Simulation summary

At the r²SCAN level, AlLa$_{2}$Pt (space group Amm2, no. 38) shows an ε$_{2}$ at 0.5 eV excluding the intraband (Drude) term of 71, an ε$_{2}$ at 0.75 eV excluding the intraband (Drude) term of 49, an ε$_{2}$ at 1 eV excluding the intraband (Drude) term of 36, an ε$_{2}$ at 1.25 eV excluding the intraband (Drude) term of 29, an ε$_{2}$ at 1.5 eV excluding the intraband (Drude) term of 25 and an ε$_{2}$ at 2 eV excluding the intraband (Drude) term of 18.
According to r²SCAN, Au$_{5}$CuZn$_{6}$ (space group Immm, no. 71) has an ε$_{2}$ at 3 eV excluding the intraband (Drude) term of 11 and an ε$_{2}$ at 5 eV excluding the intraband (Drude) term of 3.7.